First-principles data

Crystal, Symmetry, Method, Result
Ba4PBiO, I4mm, GGA-PBEsol, conventional cell volume (14 atoms) 472.7 Å³; volume per atom 33.76 Å³
Ra2OsH6, Fm-3m, r²SCAN, cell volume V (Z = 4) 567.7 Å³; volume per atom 15.77 Å³
Pd2Ga, Pnma, LDA, cell volume (12 atoms) 166.9 Å³; volume per atom 13.91 Å³
SnBiSbS4, R3m, rVV10, "unit cell volume (hexagonal axes, Z = 3) 543.6 Å³"
CaV3Sb4, Fmmm, r²SCAN+rVV10, volume of the conventional unit cell (Z = 8) 1357 Å³; volume per atom 21.21 Å³
Ta3Mo2Fe, P4/mmm, PET-OMat-S (machine-learned potential), unit cell volume (6 atoms) 96.49 Å³
TaWN2, Imm2, r²SCAN, unit-cell volume (8 atoms) 83.70 Å³; volume per atom 10.46 Å³
Cr5O9Cl6, Pm, r²SCAN+rVV10, unit-cell volume (Z = 1) 403.4 Å³; volume per atom 20.17 Å³
Nb3WB4, Pm, r²SCAN, unit-cell volume (8 atoms) 88.96 Å³
SrAl2Si2, P-3m1, r²SCAN, unit cell volume (Z = 1) 113.2 Å³
Ba3SnTe4, Pm-3m, GGA-PBEsol, unit cell volume 317.5 Å³; number of atoms in the cell 8; volume per atom 39.69 Å³
Ca2NiPd, Immm, HSE, conventional cell volume (Z = 2) 169.6 Å³